Simulation summary

Sr2CoMnO5 in Cm, monoclinic / r²SCAN / net magnetic moment 0.00 μB per formula unit
Mg5Hf13N16 in P2/m, monoclinic / r²SCAN / net moment per formula unit 0.00 μB